Computed values

Compound & Symmetry & Case & Theory & Remark & Result \\
\hline
amorphous ZrO₂ & - & electrons trapped by the film itself, avg. over sites & HSE06 & this method failed its lab check; a learned potential made the glass & acceptor ionization energy (0/-1) 4.61 eV; (0/-1) charge transition level below the CBM 0.60 eV; (-1/-2) charge transition level above the VBM 4.75 eV; (-1/-2) charge transition level below the CBM 0.46 eV; (0/-2) charge transition level above the VBM 4.68 eV; (0/-2) charge transition level below the CBM 0.53 eV \\
monoclinic ordered Ni₅Sn₀.₅Si₀.₅ & C2/m, #12 & - & N12 & - & calculated band gap Eg 0.00 eV \\